Computed values

CaLaCu2O5 in P4/mmm, No. 123 | r²SCAN | per-atom electron population of the occupied O(2p) states 5.1 | occupied O 2p band center relative to the Fermi level -3.17 eV